DFT results

Crystal & Symmetry & Method & Remark & Formation energy [eV/atom] & observed \\
\hline
C8NbSi3W4 & P3m1 & PET-MAD-S 1.6 (machine-learned potential) & - & 0.24 & - \\
NiSn3Sr & Cmmm & DFT (r2SCAN) & - & -0.44 & - \\
CoCuInTi & F-43m & LAK & - & 0.01 & - \\
Au4BaSn & F-43m & PET-OMat-S (machine-learned potential) & - & -0.39 & - \\
Pb4Zr3O10 & I4/mmm & MACE-MPA-0 (machine-learned potential) & - & -2.37 & - \\
K2Te2O5 & P21/c & DFT (r2SCAN) & - & -1.49 & - \\
AsNa2PSi & Ima2 & PET-OMAD-S (machine-learned potential) & - & -0.38 & - \\
AgF8Li2Zn & Cmmm & DFT (r2SCAN) & - & -2.10 & - \\
MgPb3Se4 & P-43m & DFT (LDA) & - & -0.50 & - \\
CaGaNi2 & R-3m & DFT (r2SCAN) & - & -0.37 & - \\
AgSc4AlSe8 & P-42m & MS2 & - & -1.22 & - \\
zirconium silicon sulfide (ZrSiS) & P4/nmm & DFT (r2SCAN) & - & -1.36 & - \\
HgPb3S3Se & R3m & DFT (r2SCAN) & - & -0.52 & - \\
F8NbTl & Amm2 & WC & - & -2.58 & - \\
Y2CrO5 & Pnma & DFT (r2SCAN) & - & -3.26 & - \\
Pb2Nb2O3(SeO3)4 & C2/c & BEEF-vdW & - & -1.47 & - \\
trirutile-type nickel tantalate & - & HSE06+D3 & D3 may have made this false & -2.62 & - \\
C5H11N13O7 & P-1 & r²SCAN+rVV10 & - & -0.23 & - \\
Ba6Ca7 & R-3m & DFT-PBEsol & - & 0.03 & - \\
BaO6OsY & P312 & DFT (r2SCAN) & - & -2.32 & - \\
FeGdKO3 & Cmcm & r²SCAN+U & - & -2.36 & - \\
AlMoNbRh & P4mm & DFT-PBEsol & - & -0.36 & - \\
BeGa2Se4 & I-4 & r²SCAN+rVV10 & - & -0.77 & - \\
barium acetylide (BaC2) & C2/c & DFT-PBEsol & - & 0.13 & BaC2 (I4/mmm): formation enthalpy = -18 kcal/mol (298 K) \\
Ag2Al3Ga3 & R32 & hybrid DFT (HSE06) & - & 0.09 & - \\
Ca2OTe & P4/nmm & DFT-PBEsol & doubtful: two programs disagree under PBEsol & -2.34 & - \\
GeMg2SnSr & I4mm & PET-MAD-S 1.6 (machine-learned potential) & - & -0.54 & - \\
K5NpO6 & C2/m & DFT (r2SCAN) & - & -2.22 & - \\
SSb4SeTe4 & P2/m & rVV10 & - & -0.20 & - \\
Cd3MnO4 & Pmmm & DFT (r2SCAN) & not the ground state & -1.39 & - \\
FrLuTe2 & P63/mmc & r²SCAN+SOC & - & -1.53 & - \\
Mn2Tm & P63/mmc & DFT (r2SCAN) & - & -0.12 & - \\